Computed values

Within DFT-PBEsol, tetragonal MnFe2In3 (space group P4/mmm) (remark: not the ground state) is found to have a cell volume (Z = 1) of 96.25 Å³.
Within PET-OMat-S (machine-learned potential), cubic RhCu (space group Pm-3m) is found to have a unit cell volume (Z = 1) of 26.19 Å³ and a volume per atom of 13.09 Å³.
monoclinic Zn4CuGaO6 (space group P2/m) was studied in SevenNet-l3i5 (machine-learned potential), where its unit cell volume equals 124.5 Å³ and its number of atoms in the cell equals 12.
tetragonal Sc4CoNi2 (space group I4/mmm) was studied in revTPSS, where its unit cell volume (14 atoms) equals 232.7 Å³.
trigonal Ba7I2F12 (space group P-3m1) was studied in DFT-r2SCAN, where its unit-cell volume (Z = 1) equals 500.6 Å³ and its volume per atom equals 23.84 Å³.
orthorhombic Mg3TeSe2 (space group Immm) was studied in WC, where its conventional cell volume equals 271.5 Å³ and its number of atoms in the cell equals 12.
Within vdW-DF, tetragonal NiPtAl2 (space group P4/mmm) is found to have a cell volume of 56.55 Å³ and a number of atoms in the cell of 4.
Within SCAN+rVV10, AgLaPt2Al2 (space group P-3m1) is found to have a unit-cell volume (Z = 1) of 112.9 Å³.
trigonal SrIr2O6 (space group P-31m) was studied in DFT-r2SCAN, where its volume of the conventional unit cell equals 126.5 Å³, its number of formula units Z equals 1 and its volume per atom equals 14.05 Å³.
Within WC, Sb2S2Se (space group Immm) is found to have a cell volume of 264.6 Å³, a number of atoms in the cell of 10 and a volume per atom of 26.46 Å³.
monoclinic Ti2WAl3 (space group P2/m) was studied in HISS, where its unit-cell volume (Z = 1) equals 93.11 Å³.
Sc2AlNbO7 (space group Cm) was studied in DFT-r2SCAN, where its cell volume equals 288.2 Å³ and its number of formula units Z equals 2.
orthorhombic K2PtSb2 (space group Cmcm) was studied in r2SCAN+rVV10, where its unit-cell volume equals 638.2 Å³ and its number of formula units Z equals 4.
hexagonal Lu2GdFe7Si2 (space group P63/mmc) was studied in PBE+U, where its volume of the conventional unit cell equals 356.9 Å³ and its number of atoms in the cell equals 24.
trigonal Hf3VP4 (space group P3m1) was studied in DFT-r2SCAN, where its unit cell volume (Z = 1) equals 138.0 Å³.
Within PET-MAD-S 1.6 (machine-learned potential), tetragonal GaAl2As3 (space group I-4m2) is found to have a unit cell volume of 274.7 Å³ and a number of formula units Z of 2.